Calculated properties

According to r2SCAN meta-GGA, Ca8AuP5 (I-4) has an elastic tensor component C16 of -5.4 GPa.
According to r2SCAN meta-GGA, B2ClLaO4 (P-1, no. 2) has an elastic tensor component C24 of -13.4 GPa, an elastic tensor component C25 of -1.6 GPa, an elastic tensor component C26 of -3.8 GPa, an elastic tensor component C34 of 3.5 GPa, an elastic tensor component C35 of 0.1 GPa and an elastic tensor component C36 of 8.9 GPa.
According to r2SCAN meta-GGA, Au6Pd2Sc (C2/m, no. 12) has an elastic tensor component C46 of -1.2 GPa.
At the r2SCAN meta-GGA level, O7SeTeZn2 (P2_1, no. 4) shows an elastic tensor component C44 of 18.5 GPa, an elastic tensor component C55 of 28.7 GPa, an elastic tensor component C66 of 24.4 GPa, an elastic tensor component C15 of 17.6 GPa, an elastic tensor component C25 of 7.2 GPa and an elastic tensor component C35 of 19.7 GPa.
According to r2SCAN meta-GGA, CaPt2SrZn (Imm2, no. 44) has an elastic tensor component C44 of 26.1 GPa, an elastic tensor component C55 of 27.9 GPa and an elastic tensor component C66 of 44.2 GPa.
According to r2SCAN meta-GGA, B2Ca3O6 (Pnnm, no. 58) has an elastic tensor component C44 of 30.5 GPa, an elastic tensor component C55 of 58.2 GPa and an elastic tensor component C66 of 55.4 GPa.
According to r2SCAN meta-GGA, LaP2 (Cc) has an elastic tensor component C11 of 120 GPa, an elastic tensor component C12 of 46.8 GPa, an elastic tensor component C13 of 43.9 GPa, an elastic tensor component C22 of 122 GPa, an elastic tensor component C23 of 41.3 GPa and an elastic tensor component C33 of 130 GPa.
At the r2SCAN and HSE06 level, Ag2MnS4Sn (I-4, no. 82) shows an elastic tensor component C16 of -0.3 GPa.
At the r2SCAN meta-GGA level, La3Ir4Si4 (Immm) shows an elastic tensor component C44 of 55.3 GPa, an elastic tensor component C55 of 59.4 GPa and an elastic tensor component C66 of 80.6 GPa.
According to r2SCAN meta-GGA, AlMnZr (Amm2, no. 38) has an elastic tensor component C11 of 216 GPa, an elastic tensor component C12 of 36.6 GPa, an elastic tensor component C13 of 50.2 GPa, an elastic tensor component C22 of 216 GPa, an elastic tensor component C23 of 33.7 GPa and an elastic tensor component C33 of 206 GPa.
According to r2SCAN meta-GGA, Ga2Si2Zr5 (Cmce, no. 64) (remark: elastically unstable) has an elastic tensor component C11 of 226 GPa, an elastic tensor component C12 of 62.6 GPa, an elastic tensor component C13 of 69.6 GPa, an elastic tensor component C22 of 227 GPa, an elastic tensor component C23 of 68.2 GPa and an elastic tensor component C33 of 235 GPa.
At the r2SCAN meta-GGA level, Zr3NbRu4 (Pmmm) shows an elastic tensor component C44 of 103 GPa, an elastic tensor component C55 of 70.0 GPa and an elastic tensor component C66 of 68.3 GPa.
At the r2SCAN meta-GGA level, CaO6TiW (P-31c, no. 163) shows an elastic tensor component C11 of 270 GPa, an elastic tensor component C12 of 133 GPa, an elastic tensor component C13 of 62.1 GPa, an elastic tensor component C33 of 119 GPa, an elastic tensor component C44 of 45.9 GPa and an elastic tensor component C15 of 18.0 GPa.
According to r2SCAN meta-GGA, P4Ti (C2/c, no. 15) has an elastic tensor component C44 of 29.9 GPa, an elastic tensor component C55 of 58.6 GPa, an elastic tensor component C66 of 108 GPa, an elastic tensor component C15 of 19.4 GPa, an elastic tensor component C25 of -3.2 GPa and an elastic tensor component C35 of 27.9 GPa.
At the r2SCAN+rVV10 level, GeScTe4 (Cmc2_1, no. 36) shows an elastic tensor component C11 of 69.5 GPa, an elastic tensor component C12 of 17.6 GPa, an elastic tensor component C13 of 9.3 GPa, an elastic tensor component C22 of 29.0 GPa, an elastic tensor component C23 of 18.6 GPa and an elastic tensor component C33 of 59.2 GPa.
At the r2SCAN meta-GGA level, IrSbSc (F-43m, no. 216) shows an elastic tensor component C11 of 215 GPa, an elastic tensor component C12 of 96.5 GPa and an elastic tensor component C44 of 54.1 GPa.
According to r2SCAN meta-GGA, O7P2Te (P-1, no. 2) has an elastic tensor component C45 of -3.6 GPa, an elastic tensor component C46 of -10.6 GPa and an elastic tensor component C56 of -6.1 GPa.
According to r2SCAN+rVV10, C3H3NOS2 (P21/c) has an elastic tensor component C44 of 9.3 GPa, an elastic tensor component C55 of 8.9 GPa, an elastic tensor component C66 of 14.1 GPa, an elastic tensor component C15 of 7.2 GPa, an elastic tensor component C25 of 1.4 GPa and an elastic tensor component C35 of -0.4 GPa.
At the r2SCAN meta-GGA level, Ti2IrIn (P4/mmm) shows an elastic tensor component C11 of 303 GPa, an elastic tensor component C12 of 72.4 GPa, an elastic tensor component C13 of 78.2 GPa, an elastic tensor component C33 of 222 GPa, an elastic tensor component C44 of 81.9 GPa and an elastic tensor component C66 of 63.4 GPa.
At the r2SCAN meta-GGA level, AlSiAs3 (Pnma) shows an elastic tensor component C11 of 168 GPa, an elastic tensor component C12 of 33.5 GPa, an elastic tensor component C13 of 48.1 GPa, an elastic tensor component C22 of 165 GPa, an elastic tensor component C23 of 30.3 GPa and an elastic tensor component C33 of 118 GPa.
According to r2SCAN meta-GGA, Y5Mg (P4/mmm) has an elastic tensor component C11 of 72.6 GPa, an elastic tensor component C12 of 16.6 GPa, an elastic tensor component C13 of 33.7 GPa, an elastic tensor component C33 of 52.6 GPa, an elastic tensor component C44 of 40.6 GPa and an elastic tensor component C66 of 28.9 GPa.
According to r2SCAN meta-GGA, Al2IrMg (Cmcm, no. 63) has an elastic tensor component C11 of 117 GPa, an elastic tensor component C12 of 74.6 GPa, an elastic tensor component C13 of 89.4 GPa, an elastic tensor component C22 of 144 GPa, an elastic tensor component C23 of 70.0 GPa and an elastic tensor component C33 of 140 GPa.
According to r2SCAN+rVV10, C7H13NO2S2 (P2_1, no. 4) has an elastic tensor component C44 of 9.4 GPa, an elastic tensor component C55 of 10.1 GPa, an elastic tensor component C66 of 6.7 GPa, an elastic tensor component C15 of 2.9 GPa, an elastic tensor component C25 of -5.3 GPa and an elastic tensor component C35 of 3.4 GPa.
At the r2SCAN meta-GGA level, C4NbZr4 (I4/m, no. 87) shows an elastic tensor component C16 of -1.0 GPa.
According to r2SCAN meta-GGA, As4Hf3Ni2Rh2 (Pm, no. 6) has an elastic tensor component C46 of 3.8 GPa.
According to r2SCAN+rVV10, BaLa2Te4 (Pnma) has an elastic tensor component C44 of 25.4 GPa, an elastic tensor component C55 of 17.7 GPa and an elastic tensor component C66 of 22.5 GPa.
According to r2SCAN+U, Ca4CoO14Si4Zn (P-4, no. 81) has an elastic tensor component C11 of 153 GPa, an elastic tensor component C12 of 94.3 GPa, an elastic tensor component C13 of 57.1 GPa, an elastic tensor component C33 of 163 GPa, an elastic tensor component C44 of 25.2 GPa and an elastic tensor component C66 of 58.2 GPa.
According to r2SCAN meta-GGA, B7FMg3O13 (R3c, no. 161) has an elastic tensor component C11 of 306 GPa, an elastic tensor component C12 of 85.1 GPa, an elastic tensor component C13 of 66.7 GPa, an elastic tensor component C33 of 231 GPa, an elastic tensor component C44 of 96.7 GPa and an elastic tensor component C14 of -8.2 GPa.
According to r2SCAN meta-GGA, Sc2Zn2Zr (Cmcm, no. 63) has an elastic tensor component C44 of 20.8 GPa, an elastic tensor component C55 of 63.4 GPa and an elastic tensor component C66 of 64.1 GPa.
According to r2SCAN meta-GGA, BaPt4B (P6/mmm) has an elastic tensor component C11 of 209 GPa, an elastic tensor component C12 of 135 GPa, an elastic tensor component C13 of 122 GPa, an elastic tensor component C33 of 289 GPa and an elastic tensor component C44 of 50.2 GPa.
According to r2SCAN meta-GGA, Rb2Au3Tl (Pmma) has an elastic tensor component C11 of 53.1 GPa, an elastic tensor component C12 of 17.9 GPa, an elastic tensor component C13 of 24.3 GPa, an elastic tensor component C22 of 49.0 GPa, an elastic tensor component C23 of 27.4 GPa and an elastic tensor component C33 of 44.0 GPa.
At the r2SCAN meta-GGA level, Ag2SiS3 (Cc) shows an elastic tensor component C46 of -3.8 GPa.